DFT results

Crystal & Space group & Functional & Unit cell volume [Å³] & Number of atoms in the cell \\
\hline
tetragonal Y$_{2}$Zr$_{3}$Si$_{4}$ & P4$_{1}$2$_{1}$2 & r2SCAN+rVV10 & 721.8 & 36 \\